First-principles data

Formula & Symmetry & Case & Method & Mean atomic volume [Å^3/atom] \\
\hline
IrTiCa & P4/nmm, no. 129 & - & DFT (LDA) & 21 \\
HfCo2Si2 & I4/mmm, no. 139 & (100)-plane biaxial strain: -1.5% & r2SCAN+SOC & 13 \\